DFT results

With HSE06, we obtain for ZnAl₃AsSe₄ in P1 a volume of the unit cell (9 atoms) of 215.8 Å³. Calculations on Hg3Zn4S3Te4 in R3m with PBEsol yield a volume of the unit cell (hexagonal axes) of 1124 Å³ and a number of atoms in the cell of 42. Calculations on In₃Al₄P₃As₄ in R3m with r2SCAN yield a unit cell volume (hexagonal axes, Z = 3) of 1011 Å³. With r2SCAN, we obtain for NaMn2Te3 in C2/m a cell volume V of 764.2 Å³ and a number of atoms in the cell of 24. Calculations on InB₄P₂As₃ in Imm2 with OFR2 yield a unit cell volume (Z = 2) of 298.8 Å³. Calculations on wolframite InTaO₄ in P2/c with r2SCAN yield a cell volume V of 145.1 Å³ and a number of atoms in the cell of 12. With PET-OMat-S (machine-learned potential), we obtain for intermetallic TiRuRhAl in Imm2 a unit cell volume of 112.7 Å³ and a number of atoms in the cell of 8. With PBEsol, we obtain for Y7Ir2Te2 in Imm2 a volume of the unit cell of 569.0 Å³ and a number of atoms in the cell of 22.